r²SCAN gives the (110) surface of Ag2MgSnS4 (I-4) (ending in half a plane of AgMg over S, from the bulk band edges) a surface electron affinity of 5.24 eV.

mBEEF predicts that the (11-20) surface of KIrS2 (R-3m) (7.4 Å film) has a surface electron affinity of 3.07 eV.

DFT-LDA gives Cd2HgS2Se (100) (Cmc21) (12.6 Å thick) a surface electron affinity of 4.87 eV.

HSEsol predicts that LiNbO3-type magnesium metastannate (11-20) (10.5 Å thick) has a surface electron affinity of 5.17 eV.

HSE predicts that BaLaNO (100) (Pca21) (3.7 Å thick) has a surface electron affinity of 1.07 eV.

HSE gives Ba3O5Ti (112) (I4/mcm) (a half layer of Ba termination above O, from the bulk band edges) a surface electron affinity of -0.94 eV.

r²SCAN predicts that As2BaO8Sn (11-2) (C2/m) (O termination above O and O, from the bulk band edges) has a surface electron affinity of 4.41 eV.

HSE predicts that FeS14Si2Y6 (10-10) (P3) (a half layer of Fe termination above S, S, Y and S, from the bulk band edges) has a surface electron affinity of 2.95 eV.

HSE gives Ca2SSe (10-17) (R-3m) (a half layer of S termination above Ca, from the bulk band edges) a surface electron affinity of 2.51 eV.

HLE17 predicts that HNSr (110) (I4mm) (7.9 Å thick) has a surface electron affinity of 1.42 eV.

r²SCAN predicts that Cs2N12Zn (100) (Pca21) (Cs termination above 3 N, from the bulk band edges) has a surface electron affinity of 0.29 eV.

r²SCAN+rVV10 gives the (001) surface of Ba4Bi2O (I4/mmm) (ending in Ba over Bi, from the bulk band edges) a surface electron affinity of 2.73 eV.

GGA-PBEsol gives monoclinic lanthanum tantalate (001) (11.5 Å thick) a surface electron affinity of 1.85 eV.

r²SCAN+rVV10 predicts that the (010) surface of InAl4Sb5 (Imm2) (ending in AlSb over AlSb, AlSb and InSb, from the bulk band edges) has a surface electron affinity of 3.66 eV.

HSE gives wurtzite-stannite CZGS (120) (CuS termination above ZnS and CuS, from the bulk band edges) a surface electron affinity of 3.72 eV.

r²SCAN predicts that the (210) surface of In3GaP4 (P-43m) (ending in P over 2 In, from the bulk band edges) has a surface electron affinity of 3.85 eV.